Within DFT-PBEsol, AsPSiZn in I212121 is found to have a volume of the unit cell (16 atoms) of 319.1 Å³ and a volume per atom of 19.95 Å³.
CGeSi2 in R3m was studied in PET-MAD-S 1.6 (machine-learned potential), where its cell volume (hexagonal axes, 24 atoms) equals 364.5 Å³ and its volume per atom equals 15.19 Å³.
LaMn2N3 in Immm was studied in DFT-r2SCAN, where its unit-cell volume equals 142.0 Å³ and its number of formula units Z equals 2.
Sc6Se5Sn in C2/m was studied in DFT-r2SCAN, where its volume of the conventional unit cell equals 509.8 Å³ and its number of formula units Z equals 2.
Al4CdMnO8 in F-43m was studied in TM, where its volume of the conventional unit cell (56 atoms) equals 573.3 Å³ and its volume per atom equals 10.24 Å³.
Within r²SCAN+rVV10, FNaSrTe in P4/nmm is found to have a cell volume V (Z = 2) of 195.0 Å³.
B2 TaW was studied in PET-OMAD-S (machine-learned potential), where its conventional cell volume equals 33.05 Å³, its number of atoms in the cell equals 2 and its volume per atom equals 16.52 Å³.
Within PET-MAD-S 1.6 (machine-learned potential), Ge2PtSSe2 in P3m1 is found to have a cell volume (12 atoms) of 236.8 Å³ and a volume per atom of 19.74 Å³.
Nb3Cr5 in Cmmm was studied in DFT-PBEsol, where its unit cell volume equals 216.8 Å³ and its number of formula units Z equals 2.
N2Pt2Ti3 in R-3m was studied in DFT-r2SCAN, where its volume of the conventional unit cell (hexagonal axes) equals 256.0 Å³, its number of formula units Z equals 3 and its volume per atom equals 12.19 Å³.
HfN2Sc in R-3m was studied in DFT-HSE06, where its unit-cell volume (hexagonal axes, 12 atoms) equals 136.9 Å³.
Within PET-OMat-S (machine-learned potential), Co7Fe in P4/mmm is found to have a unit cell volume of 87.75 Å³, a number of formula units Z of 1 and a volume per atom of 10.97 Å³.
Within DFT-r2SCAN, FeGdMnSi2 in I-4m2 (remark: doubtful) is found to have a unit cell volume of 159.8 Å³ and a number of formula units Z of 2.
BiI2TeTl in P21/m was studied in rev-vdW-DF2, where its volume of the unit cell equals 403.6 Å³ and its number of formula units Z equals 2.
ordered Ba0.5Sr0.5HfO3 in Fm-3m was studied in DFT-PBEsol, where its volume of the unit cell equals 562.0 Å³ and its number of atoms in the cell equals 40.
chalcopyrite AlLiTe2 was studied in r²SCANh, where its unit cell volume equals 479.8 Å³ and its number of formula units Z equals 4.
Within DFT-PBEsol, ordered Si2.5Ge0.5C2 in R3m is found to have a cell volume V (hexagonal axes, 30 atoms) of 364.6 Å³.
Within DFT-HSE06, O13Sr4W3 in P-1 is found to have a cell volume (Z = 4) of 1259 Å³.
Within WC, hexagonal Si2W in P6222 is found to have a unit-cell volume (9 atoms) of 121.2 Å³.
Within N12, Al8Mg in I4/mmm is found to have a cell volume of 297.6 Å³ and a number of formula units Z of 2.
Within DFT-r2SCAN, PaN2 in C2/m is found to have a cell volume of 158.6 Å³ and a number of atoms in the cell of 12.
AsFe2 in P4/nmm was studied in rVV10, where its volume of the unit cell equals 79.68 Å³ and its number of atoms in the cell equals 6.
Within DFT-PBEsol, BaLa2O4 in Fd-3m is found to have a cell volume of 1124 Å³ and a number of formula units Z of 8.
beta-NNbO was studied in optB86b-vdW, where its volume of the conventional unit cell equals 131.6 Å³, its number of formula units Z equals 4 and its volume per atom equals 10.97 Å³.